Compound, Symmetry, System, Theory, Remark, Result
CuTi2As3, P-4m2, -, WC, -, V/N 15.8 A^3/atom
Sn3GeO8, Immm, holes, PBEsol on HSE06 bands, -, all-valley density-of-states mass m_DOS at room temperature 1.5 m0; effective DOS N_eff (T = 300 K) 4.5 ×10¹⁹ per cm³; model-predicted Seebeck coefficient α at a doping level of 1e18 cm⁻³ and T = 300 K 490 μV/K; modeled maximum power factor at room temperature 3.9 μW/(cm K²); optical dielectric constant 4.10; static dielectric constant 13.5
Al4Si, I4/m, -, DFT-r2SCAN, -, theoretical band gap Eg 0.00 eV
Ba2PtP2, C2/m, -, r2SCAN+rVV10, -, orbital-resolved DOS at EF for Ba 5d (eV⁻¹ per Ba atom) 0.24; orbital-resolved DOS at EF for Pt 5d (eV⁻¹ per Pt atom) 0.48; orbital-resolved DOS at EF for P 3p (eV⁻¹ per P atom) 0.44
K2Cd2TeSe2, C2/m, -, r2SCAN with spin–orbit coupling, -, valence-band spin splitting 0.00 meV; valence-band spin-splitting strength αv 0.00 eV Å; conduction band spin-splitting energy 0.00 meV; spin-splitting strength α in the conduction band 0.00 eV Å
Pt3In contact on AlP(001), -, -, r2SCAN with HSE06 band edges, this method failed its lab check, n-SBH 0.72 eV; p-SBH 1.54 eV
AgZn4Ga2, P1, -, DFT-r2SCAN, -, average QTAIM charge of Ag -0.29 e; average QTAIM charge of Zn 0.07 e; average QTAIM charge of Ga -0.01 e
Fe2Pt2PdMn2Ni, C2/m, -, DFT-r2SCAN, -, E_form -0.33 eV per atom
YZrNi2P2, P63/mmc, -, DFT-r2SCAN, -, average Bader volume per Y atom 14.5 Å^3; average Bader volume per Zr atom 12.9 Å^3; average Bader volume per Ni atom 14.0 Å^3; average Bader volume per P atom 19.5 Å^3
CsMgN3O6, R3, -, MACE-MPA-0 (machine-learned potential), -, C44 9.55 GPa; ν (Hill average) 0.312; polycrystalline P-wave velocity 4.098 km/s; polycrystalline shear wave velocity 2.142 km/s; Debye temperature from elastic wave velocities 287.1 K
EuNbF6, R-3m, -, DFT-HSE06, -, theoretical band gap Eg 1.15 eV
t-ZrO2, -, Zr 3d5/2 core-level photoemission, DFT-HSE06, -, binding energy with respect to the top of the valence band 177.94 eV
Ca2MoO5, C2, p-type carriers, r2SCAN with spin–orbit coupling, -, absolute Seebeck coefficient S(T = 600 K) at doping level N = 1e+18 cm⁻³ 773 μV/K; absolute Seebeck coefficient S(T = 600 K) at doping level N = 1e+19 cm⁻³ 575 μV/K; absolute Seebeck coefficient S(T = 600 K) at doping level N = 1e+20 cm⁻³ 378 μV/K; absolute Seebeck coefficient S(T = 600 K) at doping level N = 1e+21 cm⁻³ 185 μV/K
Pd2OF3, Pm, -, DFT-r2SCAN, -, average QTAIM charge of Pd 1.35 e; average QTAIM charge of O -0.76 e; average QTAIM charge of F -0.65 e
LiLa2MoO6, P21/c, -, DFT-HSE06, -, theoretical min. direct gap 1.71 eV
TiPtAl5, P4/mmm, -, mBEEF, -, E_form -0.62 eV per atom
amorphous Ni61Au22B17, -, -, DFT-r2SCAN, a learned potential made the glass; the alloy has partly unmixed; this method failed its lab check, total thermal conductivity κ at room temperature 8.81 W/m·K; 300 K electronic heat conductivity λe 8.25 W/m·K; lattice thermal conductivity at room temperature 0.56 W/m·K
La2ScTaO7, Imma, -, r2SCAN with spin–orbit coupling, -, valence-band spin splitting 0.00 meV; valence-band spin-splitting strength αv 0.00 eV Å; conduction band spin-splitting energy 0.00 meV; spin-splitting strength α in the conduction band 0.00 eV Å
K3Na3H4F2, Cm, -, DFT-HSE06, doubtful: it includes the strain energy of another functional's geometry, mixing energy relative to K3H2F and Na3H2F in the P-3m1 structure 49.47 meV/atom
Rb2EuP2O7, C2/c, -, DFT-r2SCAN, -, me* 0.49 m0
LaAl0.75Lu0.25O3/KNbO3 on SrTiO3(001), -, -, a dielectric-dependent hybrid with spin–orbit coupling, -, theoretical band gap Eg of LaAl0.75Lu0.25O3 6.045 eV; theoretical band gap Eg of KNbO3 2.983 eV
CuAu-I InAlAs2, -, -, DFT-r2SCAN, -, V/N 25.5 A^3/atom
CsKRb2Te2, P-3m1, -, PBEsol+D3(BJ), -, E_form -1.02 eV per atom
KAgO, I4/mmm, "Ba replacing K, at the allowed chemical potentials that minimize its formation energy", r2SCAN with HSE06 band edges, further charges may be stable, E_form at the VBM (q = 0) 2.10 eV
SnSO4, Pnma, -, r2SCAN+rVV10, -, single-layer ionisation potential 8.35 eV; electron affinity (EA) of a single layer 3.48 eV; out-of-plane distance between a layer's outermost nuclei 5.02 Å; centre-to-centre layer separation in the crystal 4.38 Å; shortest interlayer contact 2.88 Å
YWB4(010), Pbam, B termination above B and Y, DFT-r2SCAN, -, E_vac − EF 4.32 eV
C11b Cr2Al, I4/mmm, "Be substituting for Al, 1 in 9", OFR2, -, electronic DOS in a window of about ±0.4 eV centered on the Fermi energy 0.745 states/eV per atom
NbPt9Al2, P4/mmm, -, DFT-r2SCAN, -, real part of the dielectric constant at a wavelength of 633 nm 14; imaginary relative permittivity (2nk) at 633 nm 38
corundum-type In2O3(11-20), R-3c, 5.5 Å thick layer, DFT-HSE06, -, mean nearest-neighbour (NN) spacing 2.070 Å; vertical distance between the film's topmost and bottommost nuclei 4.764 Å; shortest interatomic distance 2.000 Å
Ca2LaAg2Sn2, R-3m, -, DFT-r2SCAN, -, calcium electric field gradient (Vzz) 1.11 ×10²¹ V/m²; quadrupole asymmetry parameter for calcium 0.00; magnitude of CQ(Ca) 1.09 MHz; highest NQR transition frequency for Ca 0.234 MHz; lanthanum electric field gradient (Vzz) 1.38 ×10²¹ V/m²; quadrupole asymmetry parameter for lanthanum 0.00
NH4LiBeF4, Pna21, -, DFT-r2SCAN, -, electron polaron coupling constant α 4.88; electron polaron binding energy 293 meV; e⁻ polaron eff. mass 2.4 m0; effective LO phonon energy ħω_LO 56 meV
Ta4Co7IrAl4, Fd-3m, dopants far apart, DFT-PBEsol, doubtful, binding energy Eb of the defect pair (negative for attraction) -0.018 eV